crystal & space group & functional & E_above_hull [meV atom⁻¹] & cohesive energy of the solid [eV atom⁻¹] & electronic density of states at the Fermi level N(EF) [per eV per atom] & unenhanced Sommerfeld coefficient γ [mJ/(mol K²)] & volumetric mass density [g cm⁻³] \\
\hline
magnesium rhodium arsenide Mg3Rh3As & #166 & r2SCAN & 87 & 4.01 & 0.42 & 6.93 & 6.76 \\
Cu3Ag intermetallic & #11 & r2SCAN & 93 & 3.54 & 0.28 & 2.68 & 9.56 \\